Computed values

crystal, space group, theory, result
C13H22O2, "P2_1, monoclinic", r2SCAN+rVV10, average Bader volume of C 8.2 Å3; average Bader volume of H 6.3 Å3; average Bader volume of O 15.6 Å3
Cs2Au3H6, "C2/m, monoclinic", r2SCAN, average Bader volume of Cs 39.3 Å3; average Bader volume of Au 28.7 Å3; average Bader volume of H 10.8 Å3
CmRhIr, Imma, r2SCAN, average Bader volume of Cm 18.0 Å3; average Bader volume of Rh 16.9 Å3; average Bader volume of Ir 19.2 Å3
Y4Bi2SbAs, "P2/m, monoclinic", r2SCAN+rVV10, average Bader volume of Y 16.8 Å3; average Bader volume of Bi 43.2 Å3; average Bader volume of Sb 41.5 Å3; average Bader volume of As 36.7 Å3
Ba2Fe2O5, "C2/c, monoclinic", r2SCAN+U, average Bader volume of Ba 24.0 Å3; average Bader volume of Fe 9.6 Å3; average Bader volume of O 15.7 Å3
BaSi2As2, "P4_2mc, tetragonal", r2SCAN+rVV10, average Bader volume of Ba 26.8 Å3; average Bader volume of Si 17.8 Å3; average Bader volume of As 31.2 Å3
Rb3MoBr6, "P2_1/c, monoclinic", r2SCAN+U+rVV10, average Bader volume of Rb 29.0 Å3; average Bader volume of Mo 15.4 Å3; average Bader volume of Br 41.6 Å3
MgAgZnAl, "F-43m, cubic", r2SCAN, average Bader volume of Mg 5.8 Å3; average Bader volume of Ag 25.2 Å3; average Bader volume of Zn 20.7 Å3; average Bader volume of Al 14.3 Å3
Pd4AuSe8, F-43m, r2SCAN, average Bader volume of Au 27.2 Å3; average Bader volume of Pd 15.8 Å3; average Bader volume of Se 25.8 Å3
Pu2Ti2O5S2, "I4/mmm, tetragonal", r2SCAN, average Bader volume of Pu 17.0 Å3; average Bader volume of Ti 7.5 Å3; average Bader volume of O 14.4 Å3; average Bader volume of S 22.3 Å3
Sc4RhAgAu2, R-3m, r2SCAN, average Bader volume of Sc 11.0 Å3; average Bader volume of Rh 26.1 Å3; average Bader volume of Ag 23.9 Å3; average Bader volume of Au 28.1 Å3
Cu2PS5, "P1, triclinic", r2SCAN+rVV10, average Bader volume of Cu 13.7 Å3; average Bader volume of P 10.4 Å3; average Bader volume of S 24.6 Å3